First-principles data

Ba3 Pd1 Sr6 in I4/m by r2SCAN → density 3.23 g/cm3, cohesive energy 2.16 eV atom⁻¹
AlHSe in P21/m by r2SCAN → magnetic moment 0.00 Bohr magnetons per atom
Ga2 In1 Os1 in Pc by r2SCAN → density 9.54 g/cm3, cohesive energy 4.24 eV atom⁻¹
Hg2Nb2O7 in Fd-3m by r2SCAN → atomic volume 13.1 Å³/atom
Ag1 Cl5 Li4 in C2/m by r2SCAN+rVV10 → electron effective mass for density of states calculations 0.58 m0, smallest principal value of the conduction-band effective mass tensor 0.57 m0, heaviest principal electron mass 0.68 m0, vertical energy gap from the conduction band edge to the next band up 2.68 eV, hole DOS mass 8.54 m0, minimum eigenvalue of the hole effective-mass tensor 1.56 m0
L12 ZrRh3 by PBE → magnetic moment 0.00 Bohr magnetons per atom
Heusler NbRu2Al by WC → average DOS within approximately ±0.2 eV of the Fermi level 0.079 states/eV per atom
BeF2 (beryllium difluoride) in P6_3mc by r2SCAN+rVV10 → density 1.73 g/cm3, signed distance to the hull of all other phases (positive above) 29 meV atom⁻¹, cohesive energy 5.38 eV atom⁻¹; vs experiment: BeF2 (amorphous): density 1.986 g/cm³ (298 K); BeF2 (cristobalite): cohesive energy 4.94 eV per atom
HfZrN2Cl2 in R3m, sheet, 1 layer by SevenNet-l3i5+D3(BJ) (machine-learned potential) → cleavage energy 0.32 J/m2
Bi1 In5 Mg2 in P4/mmm by PBE → magnetic moment 0.00 Bohr magnetons per atom
Cs1 F3 O3 Ti2 in F-43m by HSE06 (remark: without LO-TO splitting) → highest optical phonon frequency at Γ 840 cm^-1
O6 Ra2 Te1 Zn1 in Fm-3m by r2SCAN → density 8.67 g/cm3, signed distance to the hull of all other phases (positive above) -6 meV atom⁻¹, cohesive energy 4.47 eV atom⁻¹